DFT results

Calculations on Mn3Pt12Au [P4/mmm, tetragonal] with r2SCAN yield a per-atom electron population of the occupied Mn(3d) states of 5.5, a normalized first moment of the occupied Mn 3d projected density of states about E_F of -2.90 eV, a per-atom electron population of the occupied Pt(5d) states of 9.0, a normalized first moment of the occupied Pt 5d projected density of states about E_F of -3.38 eV, a per-atom electron population of the occupied Au(5d) states of 9.6 and a normalized first moment of the occupied Au 5d projected density of states about E_F of -4.51 eV.
With r2SCAN, we obtain for SrLa5Al5MoO18 [P4mm, tetragonal] a formation energy from the elements of -3.42 eV per atom.
Calculations on hole-type charge carriers in ZnInPS [R3m, rhombohedral] with HSE06 with spin–orbit coupling yield a maximum S²σ/τ at room temperature for abs(S) ≥ 100 μV/K of 9.0 ×10¹⁰ W/(m K² s).
Calculations on amorphous Al83Lu12Si5 oxide with r2SCAN+rVV10 (remark: a learned potential made the glass; this method failed its lab check; its conductivities tend to be low) yield a κ_AF at room temperature of 1.17 W/m-K and a thermal diffusivity at room temperature of 0.492 mm²/s.